Computed values

tetragonal Fe6AlSn (space group #123) by DFT-r2SCAN => electrons per atom (filled shells, Fe 3d) 6.8, band centre from the Fermi level (filled shells, Fe 3d) -2.68 eV, electrons per atom (filled shells, Al 3p) 2.8, band centre from the Fermi level (filled shells, Al 3p) -3.73 eV, electrons per atom (filled shells, Sn 5s) 1.4, band centre from the Fermi level (filled shells, Sn 5s) -8.91 eV
tetragonal Mg2HgZnSe4 (space group #121), mercury-site vacancy, in the growth environment that most promotes this defect by r2SCAN+rVV10 with HSE06 band edges => formation energy with Fermi level at valence band top (charge +2) 1.30 eV, formation energy with Fermi level at valence band top (charge +1) 2.49 eV, formation energy with Fermi level at valence band top (charge 0) 2.72 eV, formation energy with Fermi level at valence band top (charge -1) 2.89 eV, formation energy with Fermi level at valence band top (charge -2) 4.21 eV
KNiO6I (space group P312), +2.4% uniaxial strain along [0001] by vdW-DF-C09 => volume 14.9 Å³ per atom
GaMo4S8 (space group F-43m) by DFT-r2SCAN (remark: the magnetic order is undecided) => largest atomic moment 0.18 μB, magnetisation 0.05 T, lead of parallel spins over the best other order 1 meV per magnetic atom